First-principles data

tetragonal Y2SeO6 (I-42m, #121) / AM05 / unit cell volume (18 atoms) 243.3 Å³
α-nickel monosulfide / DFT (PBEsol) / cell volume V 50.99 Å³ / number of atoms in the cell 4 / volume per atom 12.75 Å³
orthorhombic TaPt2 (Cmcm, #63) / optPBE-vdW / unit-cell volume (12 atoms) 199.4 Å³
hexagonal TlErS2 (P63/mmc, #194) / PET-OMat-S (machine-learned potential) / volume of the unit cell (8 atoms) 207.9 Å³
IrSnTe4 (P2/m) / BEEF-vdW / unit-cell volume (Z = 1) 174.8 Å³ / volume per atom 29.14 Å³
monoclinic Ca2VReO6 (P21/c, #14) / r2SCAN meta-GGA / unit cell volume (20 atoms) 224.8 Å³ / volume per atom 11.24 Å³
tetragonal RbLaIrO4 (I4mm, #107) / DFT (PBE) / volume of the unit cell 203.4 Å³ / number of atoms in the cell 14
rhombohedral Ho3AlS6 (R3, #146) / r2SCAN meta-GGA / volume of the conventional unit cell (hexagonal axes) 681.9 Å³ / number of atoms in the cell 30
tetragonal TiTaPt2 (P4/mmm, #123) / r2SCAN meta-GGA / cell volume V (4 atoms) 63.00 Å³
orthorhombic indium niobate (Cmcm, #63) / r2SCAN meta-GGA / volume of the unit cell (24 atoms) 354.7 Å³ / volume per atom 14.78 Å³
chalcopyrite silver thiogallate (I-42d, #122) / DFT (PBEsol) / unit cell volume (Z = 4) 334.8 Å³ / volume per atom 20.92 Å³
trigonal BaRhPO6 (P312, #149) / DFT-LDA (remark: doubtful) / volume of the unit cell 117.4 Å³ / number of formula units Z 1